Simulation summary

TaMo7 (P4/mmm), -2.4% uniaxial strain along [110] | r2SCAN | lattice constant a 4.441 Å | lattice constant c 6.392 Å | density 11.24 g/cm³ | mean distance to the nearest neighbour 2.730 Å | shortest distance from Mo to its first shell of neighbours 2.724 Å | longest distance from Mo to its first shell of neighbours 2.747 Å
K3ZnCl5 (I4/mcm) | r2SCAN+rVV10 | mean Bader charge (K) 0.87 e | mean Bader charge (Zn) 1.16 e | mean Bader charge (Cl) -0.75 e
tetragonal Tl5Al3Se8 (P-42m, tetragonal) | r2SCAN+rVV10 | energy above hull 12 meV/atom | cohesive energy 3.53 eV/atom | density 6.78 g/cm³ | formation energy with spin-orbit coupling -0.700 eV/atom
tetragonal CuZnGeO4 (P4_122, tetragonal) | HSE06 | calculated band gap 3.47 eV
orthorhombic Ti3NbIr2 (Cmmm, orthorhombic) | r2SCAN | interband ε2 (3 eV) 18 | interband ε2 (5 eV) 12
trigonal CaCeCu2Ge2 (P-3m1, trigonal) | r2SCAN | states at the Fermi level per eV per atom of its element (Ca 3d) 0.048 | states at the Fermi level per eV per atom of its element (Ce 5d) 0.095 | states at the Fermi level per eV per atom of its element (Ce 4f) 1.71 | states at the Fermi level per eV per atom of its element (Cu 3d) 0.017 | states at the Fermi level per eV per atom of its element (Ge 4s) 0.002 | states at the Fermi level per eV per atom of its element (Ge 4p) 0.072
Mg3ZnS4 (P-43m) | DD-RSH-CAM with spin-orbit coupling | calculated band gap 5.07 eV
orthorhombic ZnV2S4 (Ima2, orthorhombic) | r2SCAN | magnetisation 0.37 T
triclinic FeNbF6 (P-1, triclinic) | HSE06 | calculated band gap 2.16 eV
NiAs-type PtBi (P6_3/mmc, hexagonal) | r2SCAN | electrons per atom (filled shells, Pt 5d) 9.1 | band centre from the Fermi level (filled shells, Pt 5d) -3.37 eV | electrons per atom (filled shells, Bi 6s) 1.9 | band centre from the Fermi level (filled shells, Bi 6s) -11.16 eV | electrons per atom (filled shells, Bi 6p) 3.0 | band centre from the Fermi level (filled shells, Bi 6p) -3.82 eV
3R-MoS2, W_Mo defect, defect formation energy minimized over growth conditions | r2SCAN+rVV10 with HSE06 band edges (remark: further charges may be stable) | formation energy with Fermi level in mid gap 0.03 eV
tetragonal Ca2InBi5 (I4/mmm, tetragonal) | r2SCAN+rVV10 | elastic constant (C11) 65.6 GPa | elastic constant (C12) 39.0 GPa | elastic constant (C13) 44.2 GPa | elastic constant (C33) 50.9 GPa | elastic constant (C44) 18.7 GPa | elastic constant (C66) 4.5 GPa
tantalum disilicide (10-10) (P6_422)/KAs (001) (P2_12_12_1) stack | r2SCAN+rVV10 | shortest distance across 2.55 Å | interface dipole 2.74 eV
Rb2PdTe2 (Immm), (100) surface | r2SCAN+rVV10 | surface energy 0.44 J/m2
rhombohedral In2Ga5Bi7 (R3m, rhombohedral) | LAK | density of states within about 0.4 eV of the Fermi level 0.104 states/eV per atom
Ta2MnFeRu4 (I4/mmm) | r2SCAN+rVV10 | volume 14.5 Å³/atom
cubic ScHfW4 (F-43m, cubic) | r2SCAN | phonon-limited resistivity at 300 K 18.2 μΩ cm
interface between crystalline Nb3Mo and a-Al2O3, with 7 interfacial O atoms per nm² | r2SCAN with HSE06 band edges (remark: a learned potential made the glass; doubtful) | hole barrier 4.47 eV
IrIn3 (Pnma) | r2SCAN | mean Bader basin volume (Ir) 23.5 Å³ | mean Bader basin volume (In) 20.0 Å³
Pt on N-terminated diamond(111) | r2SCAN | interface energy 4.78 J/m²
orthorhombic Au2O3 (Fdd2, orthorhombic) | r2SCAN + spin-orbit coupling (remark: The undoped crystal's own electrons and holes change the coefficient by 10 μV/K or more up to 10¹⁸ per cm³ at 900 K, and the second set's often at heavier doping and lower temperature too. Those values hang on the gap, and on giving electrons and holes the same relaxation time. r2SCAN usually makes a gap too narrow. HSE06 gives these bands a gap of 2.47 eV) | undoped conductivity over relaxation time (900 K) 0.0060 ×10¹⁸ per Ω m s
tetragonal SrZnBiSb (I4/mmm, tetragonal) | r2SCAN+rVV10 | elastic constant (C11) 88.3 GPa | elastic constant (C12) 41.2 GPa | elastic constant (C13) 22.5 GPa | elastic constant (C33) 52.8 GPa | elastic constant (C44) 22.1 GPa | elastic constant (C66) 39.4 GPa
BeMoN2 (P63mc) | r2SCAN | energy above hull 49 meV/atom | cohesive energy 5.62 eV/atom | density 6.18 g/cm³
melt-quenched amorphous Si–Sb–Te–Se (19 at.% Si, 43 at.% Sb, 10 at.% Te and 28 at.% Se) | r2SCAN+rVV10 (remark: a learned potential made the glass) | harmonic heat capacity (100 K) 0.187 J/(g K) | harmonic heat capacity (150 K) 0.218 J/(g K) | harmonic heat capacity (200 K) 0.236 J/(g K) | harmonic heat capacity (250 K) 0.246 J/(g K) | harmonic heat capacity (300 K) 0.252 J/(g K) | harmonic heat capacity (400 K) 0.259 J/(g K)